Computed values

We ran MACE-MPA-0 (machine-learned potential) on LaPdIn2 [Cmmm] (remark: doubtful: it relaxed to a cell whose proportions differ from the given one's by over 8%) and found that its unit cell volume (16 atoms) is 410.8 Å³ and its volume per atom is 25.68 Å³.

We ran r²SCAN+rVV10 on Ta4PTe4 [P4/mcc, no. 124] and found that its unit cell volume is 524.9 Å³ and its number of formula units Z is 2.

We ran HSE06 hybrid DFT on Ba3Al2Sb4 [C2/m, no. 12] and found that its unit cell volume (18 atoms) is 658.3 Å³.

When YPd [Cmcm] is calculated with DFT-LDA, the unit cell volume (8 atoms) is 166.8 Å³.

When WRh [Pmma, no. 51] is calculated with r2SCAN meta-GGA, the unit cell volume (Z = 2) is 58.73 Å³.

When lead zirconate (PbZrO3) [Amm2, no. 38] is calculated with GGA-PBE, the unit cell volume is 149.0 Å³ and the number of formula units Z is 2.

We ran r²SCAN+rVV10 on Ti2CuAl [P4/mmm, no. 123] and found that its unit cell volume is 59.33 Å³ and its number of atoms in the cell is 4.

When titanium orthosilicate (TiSiO4) [I41/a, no. 88] is calculated with MS1, the unit cell volume (Z = 4) is 214.4 Å³.

We ran GGA-PBEsol on Ca3BiPO8 [R3m, no. 160] and found that its unit cell volume (hexagonal axes, Z = 3) is 530.0 Å³ and its volume per atom is 13.59 Å³.

When TeAsI [C2/m, no. 12] is calculated with PET-OMat-S+D3(BJ) (machine-learned potential), the unit cell volume (12 atoms) is 373.4 Å³.

We ran r2SCAN meta-GGA on Ag2HfTiO5 [P1, no. 1] and found that its unit cell volume is 981.4 Å³ and its number of atoms in the cell is 72.

When BPSe2S2 [C2, no. 5] is calculated with r²SCAN+rVV10, the unit cell volume (Z = 2) is 247.4 Å³.

We ran r²SCAN+rVV10 on lithium manganese oxide (LiMn2O4) [Imma, no. 74] and found that its unit cell volume is 275.5 Å³ and its number of atoms in the cell is 28.

When CdGa4Sb4Se [R3m] is calculated with N12, the unit cell volume (hexagonal axes, Z = 3) is 858.3 Å³.

When zinc tin antimonide (ZnSnSb2) [P-42c, no. 112] is calculated with r²SCAN+rVV10, the unit cell volume (Z = 4) is 497.0 Å³ and the volume per atom is 31.06 Å³.

We ran r2SCAN meta-GGA on La4TiPS2 [P2/m, no. 10] and found that its unit cell volume (Z = 1) is 223.8 Å³.